Crystal	Symmetry	Theory	Result
Ta8Si3C	P-3m1	r²SCAN+SOC	conventional cell volume (12 atoms) 200.0 Å³; volume per atom 16.67 Å³
intermetallic FePd3Ni4	Immm	EAM (force field)	volume of the unit cell (16 atoms) 202.8 Å³
gallium tungsten nitride Ga2WN4	R-3	r2SCAN	conventional cell volume (hexagonal axes, Z = 18) 1727 Å³; volume per atom 13.71 Å³
tantalum nickel germanide TaNi2Ge3	P4/mmm	BEEF-vdW	volume of the unit cell (6 atoms) 88.91 Å³; volume per atom 14.82 Å³
CsNO3	Pmmn	r²SCAN+D3(BJ)	volume of the unit cell 171.6 Å³; number of atoms in the cell 10
SrMgSb	I4/mmm	SCAN	unit cell volume 354.5 Å³; number of atoms in the cell 12
lanthanum molybdenum telluride La2Mo2Te5	Pmma	r²SCAN+rVV10	cell volume V 2028 Å³; number of atoms in the cell 72
yttrium zirconium sulfide YZrS2	R-3m	r2SCAN	cell volume (hexagonal axes, Z = 3) 232.3 Å³
barium lanthanum scandium oxide Ba3La2Sc5O13	P4/mmm	r2SCAN	conventional cell volume 340.6 Å³; number of atoms in the cell 23
C20H10F8O4	P-1	LDA	conventional cell volume (42 atoms) 405.1 Å³
barium lutetium sulfide BaLu2S4	Cmcm	r2SCAN	unit cell volume 694.1 Å³; number of atoms in the cell 28
SrGaTaS5	C2/c	mBEEF	unit-cell volume (32 atoms) 761.3 Å³
Pb7SnS4Se4	Cmmm	MACE-MPA-0 (machine-learned potential)	volume of the unit cell 913.4 Å³; number of formula units Z 2
orthorhombic ZnGeN2	Pna21	SevenNet-l3i5+D3(BJ) (machine-learned potential)	unit cell volume (Z = 4) 183.8 Å³; volume per atom 11.49 Å³
thallium nickel sulfide TlNi2S3	P-3m1	r²SCAN+rVV10	volume of the conventional unit cell (12 atoms) 222.1 Å³
intermetallic HfMoRu	Cmmm	r2SCAN	cell volume V 2565 Å³; number of formula units Z 52